Formula  Symmetry  System  Theory  Remark  Result
CuLaS2  #14  hole transport  HSE06 + SOC  -  thermoelectric power (TEP) at 600 K with doping of 1e+18 per cubic centimetre 551 μV/K; thermoelectric power (TEP) at 600 K with doping of 1e+19 per cubic centimetre 355 μV/K; thermoelectric power (TEP) at 600 K with doping of 1e+20 per cubic centimetre 179 μV/K; thermoelectric power (TEP) at 600 K with doping of 1e+21 per cubic centimetre 80 μV/K
MgAuO2  Cmmm  holes  r2SCAN + SOC  The undoped crystal's own electrons and holes change the coefficient by 10 μV/K or more up to 10²⁰ per cm³ at 300 K, up to 10²⁰ at 600 K and up to 10²¹ at 900 K, and the second set's often at heavier doping and lower temperature too. Those values, of which some even have their sign reversed, hang on the overlap, and on giving electrons and holes the same relaxation time. r2SCAN can close a real gap. HSE06 gives these bands a gap of 0.37 eV  thermoelectric power (TEP) at 600 K with doping of 1e+18 per cubic centimetre 1 μV/K; thermoelectric power (TEP) at 600 K with doping of 1e+19 per cubic centimetre 2 μV/K; thermoelectric power (TEP) at 600 K with doping of 1e+20 per cubic centimetre 9 μV/K; thermoelectric power (TEP) at 600 K with doping of 1e+21 per cubic centimetre 48 μV/K
YTe2  #129  electrons as charge carriers  r2SCAN + SOC  The undoped crystal's own electrons and holes change the coefficient by 10 μV/K or more up to 10²¹ per cm³ at 300 K, up to 10²¹ at 600 K and up to 10²¹ at 900 K, and the second set's often at heavier doping and lower temperature too. Those values, of which some even have their sign reversed, hang on the overlap, and on giving electrons and holes the same relaxation time. r2SCAN can close a real gap  thermoelectric power (TEP) at 600 K with doping of 1e+21 per cubic centimetre 2 μV/K
monoclinic BiBaO3  #12  electrons as charge carriers  HSE06 + SOC  -  thermoelectric power (TEP) at 600 K with doping of 1e+18 per cubic centimetre -435 μV/K; thermoelectric power (TEP) at 600 K with doping of 1e+19 per cubic centimetre -279 μV/K; thermoelectric power (TEP) at 600 K with doping of 1e+20 per cubic centimetre -130 μV/K
PdK2CsF5  #127  electrons as charge carriers  r2SCAN + SOC  The electrons are so heavy that they may hop rather than move in bands, which the calculation assumes  thermoelectric power (TEP) at 600 K with doping of 1e+18 per cubic centimetre -810 μV/K; thermoelectric power (TEP) at 600 K with doping of 1e+19 per cubic centimetre -611 μV/K; thermoelectric power (TEP) at 600 K with doping of 1e+20 per cubic centimetre -412 μV/K; thermoelectric power (TEP) at 600 K with doping of 1e+21 per cubic centimetre -207 μV/K
gamma-TaON  -  electrons as charge carriers  HSE06 + SOC  -  thermoelectric power (TEP) at 600 K with doping of 1e+18 per cubic centimetre -690 μV/K; thermoelectric power (TEP) at 600 K with doping of 1e+19 per cubic centimetre -492 μV/K; thermoelectric power (TEP) at 600 K with doping of 1e+20 per cubic centimetre -296 μV/K; thermoelectric power (TEP) at 600 K with doping of 1e+21 per cubic centimetre -118 μV/K
BiCuS  P1  holes  r2SCAN + SOC  The undoped crystal's own electrons and holes change the coefficient by 10 μV/K or more up to 10²¹ per cm³ at 300 K, up to 10²¹ at 600 K and up to 10²¹ at 900 K, and the second set's often at heavier doping and lower temperature too. Those values, of which some even have their sign reversed, hang on the overlap, and on giving electrons and holes the same relaxation time. r2SCAN can close a real gap. HSE06 gives these bands no gap  thermoelectric power (TEP) at 600 K with doping of 1e+18 per cubic centimetre 2 μV/K; thermoelectric power (TEP) at 600 K with doping of 1e+19 per cubic centimetre 2 μV/K; thermoelectric power (TEP) at 600 K with doping of 1e+20 per cubic centimetre 6 μV/K; thermoelectric power (TEP) at 600 K with doping of 1e+21 per cubic centimetre 27 μV/K
TiPO4F  #15  hole transport  r2SCAN + SOC  -  thermoelectric power (TEP) at 600 K with doping of 1e+18 per cubic centimetre 819 μV/K; thermoelectric power (TEP) at 600 K with doping of 1e+19 per cubic centimetre 621 μV/K; thermoelectric power (TEP) at 600 K with doping of 1e+20 per cubic centimetre 422 μV/K; thermoelectric power (TEP) at 600 K with doping of 1e+21 per cubic centimetre 226 μV/K
CrB-type NbB  -  hole transport  HSE06 + SOC  -  thermoelectric power (TEP) at 600 K with doping of 1e+18 per cubic centimetre -21 μV/K; thermoelectric power (TEP) at 600 K with doping of 1e+19 per cubic centimetre -21 μV/K; thermoelectric power (TEP) at 600 K with doping of 1e+20 per cubic centimetre -21 μV/K; thermoelectric power (TEP) at 600 K with doping of 1e+21 per cubic centimetre -23 μV/K
GeF2  #19  hole transport  r2SCAN + SOC  -  thermoelectric power (TEP) at 600 K with doping of 1e+18 per cubic centimetre 707 μV/K; thermoelectric power (TEP) at 600 K with doping of 1e+19 per cubic centimetre 509 μV/K; thermoelectric power (TEP) at 600 K with doping of 1e+20 per cubic centimetre 313 μV/K; thermoelectric power (TEP) at 600 K with doping of 1e+21 per cubic centimetre 139 μV/K
Sc2Te3  #163  electrons as charge carriers  HSE06 + SOC  -  thermoelectric power (TEP) at 600 K with doping of 1e+18 per cubic centimetre -245 μV/K; thermoelectric power (TEP) at 600 K with doping of 1e+19 per cubic centimetre -499 μV/K; thermoelectric power (TEP) at 600 K with doping of 1e+20 per cubic centimetre -309 μV/K; thermoelectric power (TEP) at 600 K with doping of 1e+21 per cubic centimetre -111 μV/K
Bi2GeSe4  #166  electrons as charge carriers  HSE06 + SOC  -  thermoelectric power (TEP) at 600 K with doping of 1e+18 per cubic centimetre -275 μV/K; thermoelectric power (TEP) at 600 K with doping of 1e+19 per cubic centimetre -206 μV/K; thermoelectric power (TEP) at 600 K with doping of 1e+20 per cubic centimetre -88 μV/K
Mg3Ga2S6  R3  electrons  r2SCAN + SOC  -  thermoelectric power (TEP) at 600 K with doping of 1e+18 per cubic centimetre -461 μV/K; thermoelectric power (TEP) at 600 K with doping of 1e+19 per cubic centimetre -267 μV/K; thermoelectric power (TEP) at 600 K with doping of 1e+20 per cubic centimetre -105 μV/K
Sr3Sc4O9  R3  holes  r2SCAN + SOC  The holes are so heavy that they may hop rather than move in bands, which the calculation assumes  thermoelectric power (TEP) at 600 K with doping of 1e+18 per cubic centimetre 850 μV/K; thermoelectric power (TEP) at 600 K with doping of 1e+19 per cubic centimetre 652 μV/K; thermoelectric power (TEP) at 600 K with doping of 1e+20 per cubic centimetre 454 μV/K; thermoelectric power (TEP) at 600 K with doping of 1e+21 per cubic centimetre 258 μV/K
ordered In0.5Al0.5N  #33  hole transport  r2SCAN + SOC  -  thermoelectric power (TEP) at 600 K with doping of 1e+18 per cubic centimetre 773 μV/K; thermoelectric power (TEP) at 600 K with doping of 1e+19 per cubic centimetre 575 μV/K; thermoelectric power (TEP) at 600 K with doping of 1e+20 per cubic centimetre 378 μV/K; thermoelectric power (TEP) at 600 K with doping of 1e+21 per cubic centimetre 192 μV/K
BaSb2  #11  hole transport  r2SCAN + SOC  The undoped crystal's own electrons and holes change the coefficient by 10 μV/K or more up to 10²⁰ per cm³ at 300 K, up to 10²⁰ at 600 K and up to 10²⁰ at 900 K, and the second set's often at heavier doping and lower temperature too. Those values, of which some even have their sign reversed, hang on the overlap, and on giving electrons and holes the same relaxation time. r2SCAN can close a real gap  thermoelectric power (TEP) at 600 K with doping of 1e+18 per cubic centimetre -35 μV/K; thermoelectric power (TEP) at 600 K with doping of 1e+19 per cubic centimetre -30 μV/K; thermoelectric power (TEP) at 600 K with doping of 1e+20 per cubic centimetre 17 μV/K; thermoelectric power (TEP) at 600 K with doping of 1e+21 per cubic centimetre 32 μV/K
antiperovskite AuRb3O  -  electrons as charge carriers  r2SCAN + SOC  The undoped crystal's own electrons and holes change the coefficient by 10 μV/K or more up to 10¹⁸ per cm³ at 300 K, up to 10²⁰ at 600 K and up to 10²⁰ at 900 K, and the second set's often at heavier doping and lower temperature too. Those values hang on the gap, and on giving electrons and holes the same relaxation time. r2SCAN usually makes a gap too narrow. HSE06 gives these bands a gap of 0.94 eV  thermoelectric power (TEP) at 600 K with doping of 1e+18 per cubic centimetre -98 μV/K; thermoelectric power (TEP) at 600 K with doping of 1e+19 per cubic centimetre -121 μV/K; thermoelectric power (TEP) at 600 K with doping of 1e+20 per cubic centimetre -164 μV/K; thermoelectric power (TEP) at 600 K with doping of 1e+21 per cubic centimetre -62 μV/K
Sb4SiTe7  #164  electrons as charge carriers  r2SCAN + SOC  The undoped crystal's own electrons and holes change the coefficient by 10 μV/K or more up to 10¹⁹ per cm³ at 300 K, up to 10¹⁹ at 600 K and up to 10²⁰ at 900 K, and the second set's often at heavier doping and lower temperature too. Those values, of which some even have their sign reversed, hang on the gap, and on giving electrons and holes the same relaxation time. r2SCAN usually makes a gap too narrow. HSE06 gives these bands a gap of 0.08 eV  thermoelectric power (TEP) at 600 K with doping of 1e+21 per cubic centimetre -79 μV/K
Ag3CsSe2  #12  electrons as charge carriers  r2SCAN + SOC  The undoped crystal's own electrons and holes change the coefficient by 10 μV/K or more up to 10¹⁸ per cm³ at 600 K and up to 10¹⁹ at 900 K, and the second set's often at heavier doping and lower temperature too. Those values hang on the gap, and on giving electrons and holes the same relaxation time. r2SCAN usually makes a gap too narrow. HSE06 gives these bands a gap of 0.94 eV  thermoelectric power (TEP) at 600 K with doping of 1e+18 per cubic centimetre -356 μV/K; thermoelectric power (TEP) at 600 K with doping of 1e+19 per cubic centimetre -202 μV/K
olivine-type Mg2SiS4  -  electrons as charge carriers  HSE06 + SOC  -  thermoelectric power (TEP) at 600 K with doping of 1e+18 per cubic centimetre -504 μV/K; thermoelectric power (TEP) at 600 K with doping of 1e+19 per cubic centimetre -309 μV/K; thermoelectric power (TEP) at 600 K with doping of 1e+20 per cubic centimetre -142 μV/K; thermoelectric power (TEP) at 600 K with doping of 1e+21 per cubic centimetre -63 μV/K
SrLa3MgAlO8  Amm2  holes  HSE06 + SOC  -  thermoelectric power (TEP) at 600 K with doping of 1e+18 per cubic centimetre 769 μV/K; thermoelectric power (TEP) at 600 K with doping of 1e+19 per cubic centimetre 571 μV/K; thermoelectric power (TEP) at 600 K with doping of 1e+20 per cubic centimetre 373 μV/K; thermoelectric power (TEP) at 600 K with doping of 1e+21 per cubic centimetre 181 μV/K
BaSCNCl  #11  electrons as charge carriers  HSE06 + SOC  -  thermoelectric power (TEP) at 600 K with doping of 1e+18 per cubic centimetre -702 μV/K; thermoelectric power (TEP) at 600 K with doping of 1e+19 per cubic centimetre -503 μV/K; thermoelectric power (TEP) at 600 K with doping of 1e+20 per cubic centimetre -308 μV/K; thermoelectric power (TEP) at 600 K with doping of 1e+21 per cubic centimetre -129 μV/K
Zn2P2Se6  R-3  electrons  HSE06 + SOC  -  thermoelectric power (TEP) at 600 K with doping of 1e+18 per cubic centimetre -405 μV/K; thermoelectric power (TEP) at 600 K with doping of 1e+19 per cubic centimetre -216 μV/K; thermoelectric power (TEP) at 600 K with doping of 1e+20 per cubic centimetre -93 μV/K; thermoelectric power (TEP) at 600 K with doping of 1e+21 per cubic centimetre -90 μV/K
y-Y2Si2O7  -  electrons as charge carriers  r2SCAN + SOC  -  thermoelectric power (TEP) at 600 K with doping of 1e+18 per cubic centimetre -493 μV/K; thermoelectric power (TEP) at 600 K with doping of 1e+19 per cubic centimetre -297 μV/K; thermoelectric power (TEP) at 600 K with doping of 1e+20 per cubic centimetre -123 μV/K; thermoelectric power (TEP) at 600 K with doping of 1e+21 per cubic centimetre -46 μV/K
ZnCu2SiSe2S2  #5  electrons as charge carriers  HSE06 + SOC  -  thermoelectric power (TEP) at 600 K with doping of 1e+18 per cubic centimetre -381 μV/K; thermoelectric power (TEP) at 600 K with doping of 1e+19 per cubic centimetre -195 μV/K; thermoelectric power (TEP) at 600 K with doping of 1e+20 per cubic centimetre -90 μV/K
LiGe2N3  #36  electrons as charge carriers  HSE06 + SOC  -  thermoelectric power (TEP) at 600 K with doping of 1e+18 per cubic centimetre -436 μV/K; thermoelectric power (TEP) at 600 K with doping of 1e+19 per cubic centimetre -243 μV/K; thermoelectric power (TEP) at 600 K with doping of 1e+20 per cubic centimetre -87 μV/K
La2O5C  #15  hole transport  HSE06 + SOC  -  thermoelectric power (TEP) at 600 K with doping of 1e+18 per cubic centimetre 728 μV/K; thermoelectric power (TEP) at 600 K with doping of 1e+19 per cubic centimetre 530 μV/K; thermoelectric power (TEP) at 600 K with doping of 1e+20 per cubic centimetre 332 μV/K; thermoelectric power (TEP) at 600 K with doping of 1e+21 per cubic centimetre 137 μV/K
SnAsO4F  #62  hole transport  HSE06 + SOC  -  thermoelectric power (TEP) at 600 K with doping of 1e+18 per cubic centimetre 756 μV/K; thermoelectric power (TEP) at 600 K with doping of 1e+19 per cubic centimetre 558 μV/K; thermoelectric power (TEP) at 600 K with doping of 1e+20 per cubic centimetre 361 μV/K; thermoelectric power (TEP) at 600 K with doping of 1e+21 per cubic centimetre 172 μV/K
Ti3Sr4O10  #139  electrons as charge carriers  r2SCAN + SOC  -  thermoelectric power (TEP) at 600 K with doping of 1e+18 per cubic centimetre -600 μV/K; thermoelectric power (TEP) at 600 K with doping of 1e+19 per cubic centimetre -402 μV/K; thermoelectric power (TEP) at 600 K with doping of 1e+20 per cubic centimetre -207 μV/K; thermoelectric power (TEP) at 600 K with doping of 1e+21 per cubic centimetre -61 μV/K
β-quartz SiO2  -  electrons as charge carriers  r2SCAN + SOC  -  thermoelectric power (TEP) at 600 K with doping of 1e+18 per cubic centimetre -501 μV/K; thermoelectric power (TEP) at 600 K with doping of 1e+19 per cubic centimetre -306 μV/K; thermoelectric power (TEP) at 600 K with doping of 1e+20 per cubic centimetre -129 μV/K
SrRbPO4  #62  hole transport  r2SCAN + SOC  -  thermoelectric power (TEP) at 600 K with doping of 1e+18 per cubic centimetre 793 μV/K; thermoelectric power (TEP) at 600 K with doping of 1e+19 per cubic centimetre 595 μV/K; thermoelectric power (TEP) at 600 K with doping of 1e+20 per cubic centimetre 398 μV/K; thermoelectric power (TEP) at 600 K with doping of 1e+21 per cubic centimetre 210 μV/K
Mg4Bi2O9  #165  electrons as charge carriers  r2SCAN + SOC  -  thermoelectric power (TEP) at 600 K with doping of 1e+18 per cubic centimetre -446 μV/K; thermoelectric power (TEP) at 600 K with doping of 1e+19 per cubic centimetre -254 μV/K